Ba2 Ge1 P2 (P21/c), temperature: 600
functional: Boltzmann equation in the hybrid HSE06
direction-averaged lattice thermal conductivity κ_lat at 600 K from the HSE06 phonon BTE: 0.95 W/m-K
lattice thermal conductivity along the least conductive direction at 600 K (BTE, HSE06): 0.89 W/m-K
anisotropy factor κ_lat(max)/κ_lat(min) at T = 600 K from the BTE with the HSE06 hybrid functional: 1.14
average phonon linewidth as a percentage of frequency at 600 K from a BTE calculation at the HSE06 level: 4.16 %
relative weight of the Wigner coherence term in κ_lat at 600 K (BTE with the HSE06 hybrid functional): 17.20 %